DFT results

At the LDA level, K2MgBrClI2 [Immm] shows a cell volume V (Z = 2) of 431.1 Å³ and a volume per atom of 30.79 Å³.
According to PBE+D3(BJ), Al3B5N8 [Pm] has a cell volume V (16 atoms) of 155.4 Å³ and a volume per atom of 9.713 Å³.
According to r2SCAN, Be2Mg3Se5 [R3m] has a cell volume V (hexagonal axes, 30 atoms) of 675.0 Å³ and a volume per atom of 22.50 Å³.
At the HISS level, SrRu2GeAs [I4mm] shows a cell volume V (Z = 2) of 188.4 Å³.
According to r2SCAN+U, ErNi2ScO5 [P-1] has a cell volume V (Z = 4) of 380.5 Å³ and a volume per atom of 10.57 Å³.
At the PET-OMAD-S+D3(BJ) (machine-learned potential) level, RbSrSbCl6 [P312] (remark: doubtful: it relaxed to a cell whose proportions differ from the given one's by over 8%) shows a cell volume V (9 atoms) of 290.4 Å³.
According to PBEsol, MgCd5Se6 [P-62m] has a cell volume V (12 atoms) of 315.8 Å³ and a volume per atom of 26.31 Å³.
At the r2SCAN level, Ba2MgB2S6 [R-3m] shows a cell volume V (hexagonal axes) of 744.8 Å³ and a number of atoms in the cell of 33.